PbCrSbO6 (P-31c, no. 163) by r²SCAN+U => mean electron effective mass 0.26 m_e
BaIn2Si3O10 (P21/m) by r2SCAN => mean electron effective mass 0.44 m_e
LiAg4Cl5 (P3m1, no. 156) by r²SCAN+rVV10 => mean electron effective mass 0.63 m_e
BaYAlSe4 (P21/m, no. 11) by r²SCAN+rVV10 => mean electron effective mass 0.60 m_e
MgAg2C2O6 (P-3, no. 147) by mBEEF => mean electron effective mass 0.65 m_e
C16H15AgN4O3S (P-1, no. 2) by r²SCAN+rVV10 => mean electron effective mass 2.60 m_e
KNaSiF6 (Pnma, no. 62) by r2SCAN => mean electron effective mass 0.59 m_e
LiLuRhSb (F-43m) by HLE16 => mean electron effective mass 0.27 m_e